Formula  Symmetry  Theory  Total spin moment per formula unit [μB]
Bi3 Se4  R-3m  r²SCAN+rVV10  0.00